Calculated properties

r2SCAN predicts that BiTi2 in I4/mmm, no. 139 has a ħω_p of 2.70 eV, a √⟨v_F²⟩ of 3.47 ×10⁵ m/s, a resistivity–mean free path product (ρλ) of 25.4 ×10⁻¹⁶ Ω m², a smallest principal plasma frequency of 1.07 eV, an ω_p,max of 3.22 eV and a ρ_0λ along the best axis of 18.2 ×10⁻¹⁶ Ω m².

r2SCANh gives In5P3Te3 in Pmm2, no. 25 a heat of formation of -0.42 eV per atom.

r2SCAN predicts that Cu3O6V in Cmc21, no. 36 has a square root of the per-axis mean-square displacement (MSD) of Cu at 298 K of 0.107 Å, a square root of the per-axis mean-square displacement (MSD) of V at 298 K of 0.085 Å and a square root of the per-axis mean-square displacement (MSD) of O at 298 K of 0.116 Å.

r2SCAN gives AlS in R3m, no. 160 a theoretical density of 2.16 g/cc, a decomposition energy (negative if stable) of 18 meV per atom and a cohesive energy (E_coh) of 4.29 eV per atom.

HSE06 predicts that interstitial tungsten (W_i) in zinc-blende CdS (remark: further charges may be stable) has a (4+/3+) transition level above the valence band of 0.92 eV, a (4+/3+) transition level below the conduction band of 1.19 eV, a (2+/1+) double donor level above the valence band of 1.70 eV and a (2+/1+) double donor level below the conduction band of 0.40 eV.

r2SCAN+rVV10 predicts that NiSe3Si in C2/m, no. 12 has a square root of the per-axis mean-square displacement (MSD) of Ni at 298 K of 0.116 Å, a square root of the per-axis mean-square displacement (MSD) of Si at 298 K of 0.117 Å and a square root of the per-axis mean-square displacement (MSD) of Se at 298 K of 0.122 Å.

r2SCAN gives Ni2Pt8Cu in C2/m a heat of formation of -0.10 eV per atom.

an optimally tuned hybrid (PBE-based) predicts that Tl2MgSnTe4 in I-42m has a SR exact-exchange weight from optimal tuning of 27.6 % and a spread of the Wannier function used for tuning of 5.51 Å².